Simulation summary

[r²SCAN+rVV10 with HSE06 band edges] C15 PrPt2(100)/tetragonal BaMoO4(001) (remark: this method failed a lab check: a barrier's change between two metals on one substrate; 4f levels left out): n-type SBH = 1.06 eV, p-type SBH = 4.47 eV
[r²SCAN] C3ScW2Y (space group #8): stiffness coefficient c44 = 118 GPa, stiffness coefficient c55 = 134 GPa, stiffness coefficient c66 = 125 GPa, stiffness coefficient c15 = 47.4 GPa, stiffness coefficient c25 = 9.2 GPa, stiffness coefficient c35 = 69.7 GPa
[r²SCAN] MgO6SeSn (space group #149) (remark: without LO-TO splitting): ω_max(Γ) = 675 cm-1
[r²SCAN] ScPd5Zn2 (space group I4/mmm): perceptual lightness L* = 78, CIE 1976 a* coordinate = 0.00, color parameter b* = -7, C* (CIELAB color) = 7